{"formula": "MgZr3C", "sg": "Cmcm", "xc": "r²SCAN", "shear modulus of elasticity [GPa]": 57.7, "modulus of elasticity [GPa]": 145, "Poisson's ratio ν": 0.26, "density [g/cm^3]": 5.30, "K [GPa]": 97.6, "universal elastic anisotropy index": 0.59}
{"formula": "Ta4AuC2P", "sg": "P-6m2", "xc": "r²SCAN", "shear modulus of elasticity [GPa]": 123, "modulus of elasticity [GPa]": 316, "Poisson's ratio ν": 0.28, "density [g/cm^3]": 14.3, "K [GPa]": 240, "universal elastic anisotropy index": 0.02}
{"formula": "LaYCo2Si4", "sg": "Pm", "xc": "r²SCAN", "shear modulus of elasticity [GPa]": 72.6, "modulus of elasticity [GPa]": 182, "Poisson's ratio ν": 0.25, "density [g/cm^3]": 5.59, "K [GPa]": 123, "universal elastic anisotropy index": 0.14}
{"formula": "ZrTi5V2Mn4C2", "sg": "I-4m2", "xc": "r²SCAN", "shear modulus of elasticity [GPa]": 80, "modulus of elasticity [GPa]": 196}